## P63mc BeO(11-20) on P-3m1 SrMg2Bi2(10-11)
r2SCAN+rVV10 with HSE06 band edges results
valence band offset of BeO with respect to SrMg2Bi2: -5.84 eV
conduction band offset of BeO with respect to SrMg2Bi2: 3.19 eV

## film of tetragonal Ba2PbO4 (110) on trigonal SiO2 (10-10)
r2SCAN+rVV10 with HSE06 band edges results
valence band offset of Ba2PbO4 with respect to SiO2: 1.20 eV
conduction band offset of Ba2PbO4 with respect to SiO2: -4.25 eV

## film of hexagonal Si3N4 (10-10) on tetragonal CuInS2 (110)
r2SCAN+rVV10 with HSE06 band edges results
valence band offset of Si3N4 with respect to CuInS2: -1.18 eV
conduction band offset of Si3N4 with respect to CuInS2: 3.42 eV

## film of cubic MgO (100) on cubic TmN (100)
r2SCAN+rVV10 with HSE06 band edges results
remark: 4f levels left out
valence band offset of MgO with respect to TmN: -2.69 eV
conduction band offset of MgO with respect to TmN: 3.06 eV

## film of cubic InSb (110) on tetragonal CdZnTe2 (112) [zincblende (110)], lattice match 2
r2SCAN+rVV10 results
remark: not checked against measurements
valence band offset of InSb with respect to CdZnTe2: 0.58 eV
conduction band offset of InSb with respect to CdZnTe2: -0.65 eV

## film of cubic ZnAl2O4 (111) on hexagonal MoSe2 (0001)
r2SCAN+rVV10 with HSE06 band edges results
valence band offset of ZnAl2O4 with respect to MoSe2: -0.301 eV
conduction band offset of ZnAl2O4 with respect to MoSe2: 4.34 eV

## Cmcm InPO4(011) on P-4m2 Si3Ge(110) [diamond structure (100)]
r2SCAN+rVV10 with HSE06 band edges results
valence band offset of InPO4 with respect to Si3Ge: -3.56 eV
conduction band offset of InPO4 with respect to Si3Ge: 0.146 eV

## film of cubic CuI (110) on tetragonal CuAlTe2 (110)
r2SCAN+rVV10 results
remark: not checked against measurements
valence band offset of CuI with respect to CuAlTe2: -0.10 eV
conduction band offset of CuI with respect to CuAlTe2: -0.13 eV

## film of orthorhombic Y3TaO7 (010) on monoclinic AlGa3N4 (010) [wurtzite (11-20)]
r2SCAN+rVV10 with HSE06 band edges results
valence band offset of Y3TaO7 with respect to AlGa3N4: -0.28 eV
conduction band offset of Y3TaO7 with respect to AlGa3N4: 1.05 eV

## film of monoclinic As2Te3 (100) on tetragonal NiSi3P4 (101)
r2SCAN+rVV10 with HSE06 band edges results
valence band offset of As2Te3 with respect to NiSi3P4: -0.0409 eV
conduction band offset of As2Te3 with respect to NiSi3P4: -0.288 eV

## film of cubic CdS (110) on monoclinic Ba2ZnO3 (001), lattice match 3
r2SCAN+rVV10 with HSE06 band edges results
valence band offset of CdS with respect to Ba2ZnO3: -0.106 eV
conduction band offset of CdS with respect to Ba2ZnO3: -2.46 eV

## film of cubic AgI (110) on tetragonal CuInS2 (110), lattice match 2
r2SCAN+rVV10 with HSE06 band edges results
valence band offset of AgI with respect to CuInS2: -0.396 eV
conduction band offset of AgI with respect to CuInS2: 0.691 eV

## P212121 BaSiO3(001) on P-6m2 InSe(0001)
r2SCAN+rVV10 with HSE06 band edges results
valence band offset of BaSiO3 with respect to InSe: -0.98 eV
conduction band offset of BaSiO3 with respect to InSe: 4.38 eV

## film of monoclinic ZrS3 (001) on orthorhombic FeAs2 (010)
r2SCAN+rVV10 with HSE06 band edges results
valence band offset of ZrS3 with respect to FeAs2: -0.84 eV
conduction band offset of ZrS3 with respect to FeAs2: -0.20 eV

## film of tetragonal Ba3In2O6 (001) on cubic BaSe (100)
r2SCAN+rVV10 with HSE06 band edges results
valence band offset of Ba3In2O6 with respect to BaSe: -0.904 eV
conduction band offset of Ba3In2O6 with respect to BaSe: -1.46 eV

## film of hexagonal WS2 (0001) on tetragonal HfO2 (101)
r2SCAN+rVV10 with HSE06 band edges results
valence band offset of WS2 with respect to HfO2: 2.89 eV
conduction band offset of WS2 with respect to HfO2: -1.91 eV